First-principles data

When Bi<sub>6</sub>La<sub>2</sub>Sn (space group C2/m, no. 12) is calculated with r²SCAN+rVV10, the energy above the convex hull is 81 meV/atom, the E<sub>coh</sub> per atom is 3.53 eV per atom, the density of states at the Fermi energy is 0.48 per eV per atom, the bare linear specific-heat coefficient γ<sub>b</sub> is 10.08 mJ/(mol K²), the ρ is 9.54 g/cc and the formation enthalpy with spin-orbit coupling is -0.523 eV per atom. When LaCoAl4 (space group Cmcm) is calculated with r2SCAN, the energy above the convex hull is 51 meV/atom, the E<sub>coh</sub> per atom is 4.29 eV per atom, the density of states at the Fermi energy is 0.37 per eV per atom, the bare linear specific-heat coefficient γ<sub>b</sub> is 5.22 mJ/(mol K²) and the ρ is 4.61 g/cc. Measurements on LaCoAl4 (orthorhombic, Pmma) find a density of 4.61 g/cm³.